DFT results

Co4NdB (P6/mmm)
functional: r2SCAN+DMFT at 600 K with a fixed double counting, paramagnetic, from the conductivity under 0.5 eV
plasma energy from the DMFT conductivity integrated up to 0.5 eV: 4.25 eV

RuSr3O5 (P4/mbm), double counting: following, bands: r2scan, kelvin: 600, wavelength: 633
functional: r2SCAN+DMFT at 600 K with no U on the anions, paramagnetic, from the conductivity under 0.5 eV
plasma energy from the DMFT conductivity integrated up to 0.5 eV: 2.37 eV

NdFe5Ga7 (Imm2)
functional: r2SCAN+DMFT at 600 K with a fixed double counting, paramagnetic, from the conductivity under 0.5 eV
plasma energy from the DMFT conductivity integrated up to 0.5 eV: 3.76 eV

Mn2NTe (P4/nmm), double counting: following, bands: r2scan, kelvin: 600, wavelength: 5000
functional: r2SCAN+DMFT at 600 K with no U on the anions, paramagnetic, from the conductivity under 0.5 eV
plasma energy from the DMFT conductivity integrated up to 0.5 eV: 2.16 eV